First-principles data

crystal; symmetry; system; method; remark; result
SrZnSb; C2/m; -; r²SCAN+rVV10; -; formation energy -0.77 eV/atom
C31H41ClCuN5O; P1; -; r²SCAN+rVV10; -; "field gradient Vzz (Cu) 6.35 ×10²¹ V/m²; field gradient's asymmetry (Cu) 0.34; quadrupole coupling size (Cu) 33.8 MHz; highest NQR line (Cu) 17.2 MHz; field gradient Vzz (O) -14.9 ×10²¹ V/m²; field gradient's asymmetry (O) 0.23"
Ba4B2ON4; Cmce; -; r2SCAN meta-GGA; -; "nearest neighbours (B–N) 1.34 Å; nearest neighbours (Ba–O) 2.65 Å"
TiMo3; P2_1/m; -; r2SCAN meta-GGA; -; "interband ε2 (0.5 eV) 108; interband ε2 (0.75 eV) 56; interband ε2 (1 eV) 57; interband ε2 (1.25 eV) 49; interband ε2 (1.5 eV) 38; interband ε2 (2 eV) 30"
Sc4SbS4; I4/m; on the lattice of Sc4AsS4; SCAN; -; density of states within about 0.2 eV of the Fermi level 0.257 states/eV per atom
Ta4C3; R3m; -; PBEsol + spin-orbit coupling; -; "electron phonon coupling lambda 0.24; three lowest branches share of lambda 27 %; superconducting temperature 0.00 K; superconducting temperature anisotropic 0.00 K; Sommerfeld coefficient with phonon enhancement 4.3 mJ/(K² mol of formula units); states of both spins at Fermi level 0.21 per eV per atom"
I4/mmm BaO2(001) on P-43m Cu3TaSe4(100); -; -; r²SCAN+rVV10 with HSE06 band edges; -; "valence offset (film less substrate) -0.657 eV; conduction offset (film less substrate) 0.805 eV"
TeS2; C2; strained +4.5% in shear between [001] and [010]; rVV10; doubtful: it relaxed to a cell whose proportions differ from the given one's by over 8%; "energy relative to the unstrained cell 4.685 meV/atom; shear stress 1.232 GPa"